DFT results

compound; symmetry; functional; result
Ca2Au6Ga; P-3m1; DFT (r2SCAN); "Drude plasma energy ħΩ_p 5.44 eV; rms Fermi velocity ⟨v_F²⟩^(1/2) 7.85 ×10⁵ m/s; ρ0λ product 14.3 ×10⁻¹⁶ Ω m²; minimum plasma frequency 4.53 eV; maximum plasma frequency 5.84 eV; electrical resistivity times electron mean free path (ρ·λ) for transport along the best axis 12.7 ×10⁻¹⁶ Ω m²"
Ge2Rh3Sc3Si; P-62m; DFT (r2SCAN); "Drude plasma energy ħΩ_p 4.17 eV; rms Fermi velocity ⟨v_F²⟩^(1/2) 5.65 ×10⁵ m/s; ρ0λ product 17.4 ×10⁻¹⁶ Ω m²; minimum plasma frequency 1.49 eV; maximum plasma frequency 6.91 eV; electrical resistivity times electron mean free path (ρ·λ) for transport along the best axis 6.65 ×10⁻¹⁶ Ω m²"
DyGeLi; P-62m; DFT (r2SCAN); "Drude plasma energy ħΩ_p 0.81 eV; rms Fermi velocity ⟨v_F²⟩^(1/2) 3.74 ×10⁵ m/s; ρ0λ product 323 ×10⁻¹⁶ Ω m²; minimum plasma frequency 0.55 eV; maximum plasma frequency 1.16 eV; electrical resistivity times electron mean free path (ρ·λ) for transport along the best axis 183 ×10⁻¹⁶ Ω m²"
La2OSnSr; P4/mmm; r2SCAN+rVV10; "Drude plasma energy ħΩ_p 4.01 eV; rms Fermi velocity ⟨v_F²⟩^(1/2) 4.85 ×10⁵ m/s; ρ0λ product 15.3 ×10⁻¹⁶ Ω m²; minimum plasma frequency 3.94 eV; maximum plasma frequency 4.04 eV; electrical resistivity times electron mean free path (ρ·λ) for transport along the best axis 15.2 ×10⁻¹⁶ Ω m²"
CaLa3Ru; P1; DFT (r2SCAN); "Drude plasma energy ħΩ_p 1.56 eV; rms Fermi velocity ⟨v_F²⟩^(1/2) 1.87 ×10⁵ m/s; ρ0λ product 41.3 ×10⁻¹⁶ Ω m²; minimum plasma frequency 1.35 eV; maximum plasma frequency 1.71 eV; electrical resistivity times electron mean free path (ρ·λ) for transport along the best axis 34.4 ×10⁻¹⁶ Ω m²"
CGaRuSc2; P4/mmm; DFT (r2SCAN); "Drude plasma energy ħΩ_p 4.77 eV; rms Fermi velocity ⟨v_F²⟩^(1/2) 5.41 ×10⁵ m/s; ρ0λ product 12.0 ×10⁻¹⁶ Ω m²; minimum plasma frequency 4.45 eV; maximum plasma frequency 5.36 eV; electrical resistivity times electron mean free path (ρ·λ) for transport along the best axis 9.35 ×10⁻¹⁶ Ω m²"
BaNi2Zn3; Cmcm; DFT (r2SCAN); "Drude plasma energy ħΩ_p 3.00 eV; rms Fermi velocity ⟨v_F²⟩^(1/2) 3.48 ×10⁵ m/s; ρ0λ product 20.5 ×10⁻¹⁶ Ω m²; minimum plasma frequency 2.92 eV; maximum plasma frequency 3.11 eV; electrical resistivity times electron mean free path (ρ·λ) for transport along the best axis 19.2 ×10⁻¹⁶ Ω m²"
Cu3LaPd2; Cmmm; DFT (r2SCAN); "Drude plasma energy ħΩ_p 4.53 eV; rms Fermi velocity ⟨v_F²⟩^(1/2) 6.39 ×10⁵ m/s; ρ0λ product 16.0 ×10⁻¹⁶ Ω m²; minimum plasma frequency 3.27 eV; maximum plasma frequency 6.01 eV; electrical resistivity times electron mean free path (ρ·λ) for transport along the best axis 9.75 ×10⁻¹⁶ Ω m²"
GaLa3O; P4/mmm; DFT (r2SCAN); "Drude plasma energy ħΩ_p 3.97 eV; rms Fermi velocity ⟨v_F²⟩^(1/2) 3.95 ×10⁵ m/s; ρ0λ product 13.4 ×10⁻¹⁶ Ω m²; minimum plasma frequency 3.05 eV; maximum plasma frequency 4.36 eV; electrical resistivity times electron mean free path (ρ·λ) for transport along the best axis 11.3 ×10⁻¹⁶ Ω m²"
MnRbSe2; I-4m2; r2SCAN+rVV10; "Drude plasma energy ħΩ_p 2.32 eV; rms Fermi velocity ⟨v_F²⟩^(1/2) 3.71 ×10⁵ m/s; ρ0λ product 35.0 ×10⁻¹⁶ Ω m²; minimum plasma frequency 1.31 eV; maximum plasma frequency 2.68 eV; electrical resistivity times electron mean free path (ρ·λ) for transport along the best axis 26.1 ×10⁻¹⁶ Ω m²"
Al2Au2In; P6_3/mmc; DFT (r2SCAN); "Drude plasma energy ħΩ_p 6.44 eV; rms Fermi velocity ⟨v_F²⟩^(1/2) 9.11 ×10⁵ m/s; ρ0λ product 11.7 ×10⁻¹⁶ Ω m²; minimum plasma frequency 5.50 eV; maximum plasma frequency 6.86 eV; electrical resistivity times electron mean free path (ρ·λ) for transport along the best axis 10.7 ×10⁻¹⁶ Ω m²"
BaBi2Rh2; P2_1/m; r2SCAN+rVV10; "Drude plasma energy ħΩ_p 3.32 eV; rms Fermi velocity ⟨v_F²⟩^(1/2) 4.32 ×10⁵ m/s; ρ0λ product 20.9 ×10⁻¹⁶ Ω m²; minimum plasma frequency 1.99 eV; maximum plasma frequency 4.22 eV; electrical resistivity times electron mean free path (ρ·λ) for transport along the best axis 13.2 ×10⁻¹⁶ Ω m²"
B6Fe12Y; R-3m; DFT (r2SCAN); "Drude plasma energy ħΩ_p 3.17 eV; rms Fermi velocity ⟨v_F²⟩^(1/2) 2.61 ×10⁵ m/s; ρ0λ product 15.6 ×10⁻¹⁶ Ω m²; minimum plasma frequency 3.09 eV; maximum plasma frequency 3.20 eV; electrical resistivity times electron mean free path (ρ·λ) for transport along the best axis 14.1 ×10⁻¹⁶ Ω m²"
Sb4Sn3; R-3m; r2SCAN+rVV10; "Drude plasma energy ħΩ_p 4.08 eV; rms Fermi velocity ⟨v_F²⟩^(1/2) 7.43 ×10⁵ m/s; ρ0λ product 24.4 ×10⁻¹⁶ Ω m²; minimum plasma frequency 4.01 eV; maximum plasma frequency 4.11 eV; electrical resistivity times electron mean free path (ρ·λ) for transport along the best axis 24.1 ×10⁻¹⁶ Ω m²"
SrMgRuGa2; P4/mmm; DFT (r2SCAN); "Drude plasma energy ħΩ_p 3.07 eV; rms Fermi velocity ⟨v_F²⟩^(1/2) 5.62 ×10⁵ m/s; ρ0λ product 32.8 ×10⁻¹⁶ Ω m²; minimum plasma frequency 3.02 eV; maximum plasma frequency 3.09 eV; electrical resistivity times electron mean free path (ρ·λ) for transport along the best axis 31.6 ×10⁻¹⁶ Ω m²"
HIn2Pt6; Fm-3m; DFT (r2SCAN); "Drude plasma energy ħΩ_p 3.67 eV; rms Fermi velocity ⟨v_F²⟩^(1/2) 3.88 ×10⁵ m/s; ρ0λ product 15.7 ×10⁻¹⁶ Ω m²"
Co2Ir5La12; C2/m; DFT (r2SCAN); "Drude plasma energy ħΩ_p 2.05 eV; rms Fermi velocity ⟨v_F²⟩^(1/2) 2.39 ×10⁵ m/s; ρ0λ product 30.1 ×10⁻¹⁶ Ω m²; minimum plasma frequency 1.78 eV; maximum plasma frequency 2.27 eV; electrical resistivity times electron mean free path (ρ·λ) for transport along the best axis 25.7 ×10⁻¹⁶ Ω m²"
Pt6RhTa2; C2/m; DFT (r2SCAN); "Drude plasma energy ħΩ_p 3.25 eV; rms Fermi velocity ⟨v_F²⟩^(1/2) 3.66 ×10⁵ m/s; ρ0λ product 18.4 ×10⁻¹⁶ Ω m²; minimum plasma frequency 2.89 eV; maximum plasma frequency 3.58 eV; electrical resistivity times electron mean free path (ρ·λ) for transport along the best axis 16.6 ×10⁻¹⁶ Ω m²"
Ga6ScV6; Immm; DFT (r2SCAN); "Drude plasma energy ħΩ_p 2.49 eV; rms Fermi velocity ⟨v_F²⟩^(1/2) 2.63 ×10⁵ m/s; ρ0λ product 22.3 ×10⁻¹⁶ Ω m²; minimum plasma frequency 2.04 eV; maximum plasma frequency 2.89 eV; electrical resistivity times electron mean free path (ρ·λ) for transport along the best axis 17.2 ×10⁻¹⁶ Ω m²"
Nb5Ni6Ta2; R-3m; DFT (r2SCAN); "Drude plasma energy ħΩ_p 2.71 eV; rms Fermi velocity ⟨v_F²⟩^(1/2) 1.96 ×10⁵ m/s; ρ0λ product 14.4 ×10⁻¹⁶ Ω m²; minimum plasma frequency 2.63 eV; maximum plasma frequency 2.87 eV; electrical resistivity times electron mean free path (ρ·λ) for transport along the best axis 12.7 ×10⁻¹⁶ Ω m²"
C4KO12Tl3; R32; DFT (r2SCAN); "Drude plasma energy ħΩ_p 1.77 eV; rms Fermi velocity ⟨v_F²⟩^(1/2) 2.76 ×10⁵ m/s; ρ0λ product 44.9 ×10⁻¹⁶ Ω m²; minimum plasma frequency 1.59 eV; maximum plasma frequency 2.09 eV; electrical resistivity times electron mean free path (ρ·λ) for transport along the best axis 31.6 ×10⁻¹⁶ Ω m²"
Ca2GaPSb; P2_1/m; r2SCAN+rVV10; "Drude plasma energy ħΩ_p 2.11 eV; rms Fermi velocity ⟨v_F²⟩^(1/2) 3.37 ×10⁵ m/s; ρ0λ product 40.3 ×10⁻¹⁶ Ω m²; minimum plasma frequency 1.49 eV; maximum plasma frequency 2.67 eV; electrical resistivity times electron mean free path (ρ·λ) for transport along the best axis 28.5 ×10⁻¹⁶ Ω m²"
Sc4Zn2Ga5; P2/m; DFT (r2SCAN); "Drude plasma energy ħΩ_p 3.86 eV; rms Fermi velocity ⟨v_F²⟩^(1/2) 3.97 ×10⁵ m/s; ρ0λ product 14.6 ×10⁻¹⁶ Ω m²; minimum plasma frequency 3.16 eV; maximum plasma frequency 4.79 eV; electrical resistivity times electron mean free path (ρ·λ) for transport along the best axis 10.8 ×10⁻¹⁶ Ω m²"
CuPdPt14; Amm2; DFT (r2SCAN); "Drude plasma energy ħΩ_p 5.07 eV; rms Fermi velocity ⟨v_F²⟩^(1/2) 3.14 ×10⁵ m/s; ρ0λ product 6.85 ×10⁻¹⁶ Ω m²; minimum plasma frequency 3.51 eV; maximum plasma frequency 5.71 eV; electrical resistivity times electron mean free path (ρ·λ) for transport along the best axis 5.71 ×10⁻¹⁶ Ω m²"